FeCo2B (Pnma) was studied in r²SCAN, where its volume of the unit cell equals 152.2 Å³ and its number of formula units Z equals 4.

chalcopyrite AgAlTe2 was studied in PBE+D3, where its volume of the unit cell (Z = 4) equals 480.3 Å³ and its volume per atom equals 30.02 Å³.

Within GFN1-xTB (tight binding), Al7P5Sb2 (R3m) is found to have a volume of the unit cell (hexagonal axes, 42 atoms) of 936.4 Å³ and a volume per atom of 22.29 Å³.

Within r²SCAN, Ba6Ni5O15 (R32, no. 155) is found to have a volume of the unit cell (hexagonal axes, 78 atoms) of 1088 Å³.